{"compound": "BaZnAsF", "space_group": "P4/nmm", "method": "r²SCAN", "temperature derivative of thermal pressure in the a direction at 300 K [MPa/K]": 2.9, "∂P_b/∂T at constant strain at 300 K [MPa/K]": 2.9, "∂P_c/∂T at constant strain at 300 K [MPa/K]": 2.4}
{"compound": "alpha-SnO", "space_group": "P4/nmm", "method": "r²SCAN+rVV10", "temperature derivative of thermal pressure in the a direction at 300 K [MPa/K]": 2.5, "∂P_b/∂T at constant strain at 300 K [MPa/K]": 2.5, "∂P_c/∂T at constant strain at 300 K [MPa/K]": 1.4}
{"compound": "orthorhombic tungsten hemicarbide", "method": "r²SCAN", "temperature derivative of thermal pressure in the a direction at 300 K [MPa/K]": 6.0, "∂P_b/∂T at constant strain at 300 K [MPa/K]": 4.7, "∂P_c/∂T at constant strain at 300 K [MPa/K]": 5.3}
{"compound": "Zr2Si (dizirconium silicide)", "space_group": "I4/mcm", "method": "r²SCAN", "temperature derivative of thermal pressure in the a direction at 300 K [MPa/K]": 2.4, "∂P_b/∂T at constant strain at 300 K [MPa/K]": 2.4, "∂P_c/∂T at constant strain at 300 K [MPa/K]": 3.5}
{"compound": "Fe3Al2Si4", "space_group": "Cmcm", "method": "r²SCAN", "temperature derivative of thermal pressure in the a direction at 300 K [MPa/K]": 4.2, "∂P_b/∂T at constant strain at 300 K [MPa/K]": 4.8, "∂P_c/∂T at constant strain at 300 K [MPa/K]": 4.9}
{"compound": "BaRh2B2", "space_group": "I4/mmm", "method": "r²SCAN", "temperature derivative of thermal pressure in the a direction at 300 K [MPa/K]": 2.5, "∂P_b/∂T at constant strain at 300 K [MPa/K]": 2.5, "∂P_c/∂T at constant strain at 300 K [MPa/K]": 2.3}